Formula  Symmetry  Functional  ⟨ωph⟩ [1/cm]  Debye temperature from the mean phonon frequency [K]  Largest gap in the vibrational density of states (VDOS) [1/cm]  ZPE [meV/atom]  Constant-volume specific heat capacity at 298 K [J g⁻¹ K⁻¹]
tetragonal HfS (hafnium monosulfide)  I41md  r2SCAN  228  438  111  42.5  0.211